DFT results

* orthorhombic CPV$_{3}$ (space group Cmcm): r²SCAN magnetic moment 0.00 μB/atom
* monoclinic FePt$_{4}$ (space group C2/m): HSE06 magnetic moment 1.02 μB/atom
* tetragonal Co$_{5}$NiTi$_{4}$ (space group P4/mmm): r²SCAN magnetic moment 0.34 μB/atom
* hexagonal AlGaTe$_{2}$ (space group P$\bar{6}$m2): r2SCAN+rVV10 magnetic moment 0.00 μB/atom